First-principles data

We ran DFT-r2SCAN on tetragonal LaNb3O12Sm2 (I4_1/amd) and found that its mass density is 5.34 g/cm3 and its formation energy with respect to competing phases is 99 meV per atom.

When trigonal CuNiSn (P3m1) is calculated with DFT-PBEsol, the mass density is 8.724 g/cm3, the mean NN distance is 2.492 Å, the cell parameter a is 3.053 Å, the c-axis lattice parameter is 5.680 Å and the mean bond length between the Sn site and its 12 nearest neighbours is 2.858 Å.

We ran r2SCAN+U on Na3Li3Cr2F12 (Ia-3d) and found that its mass density is 3.05 g/cm3 and its formation energy with respect to competing phases is -9 meV per atom. Experimentally, it has a density of 2.99 g/cm³ (garnet, powder, experimental density, not X-ray).

We ran DFT-r2SCAN on orthorhombic Hf4Ni5Tm (Amm2) and found that its mass density is 11.91 g/cm3, its formation energy with respect to competing phases is 25 meV per atom and its density of states at the Fermi level is 0.50 per eV per atom.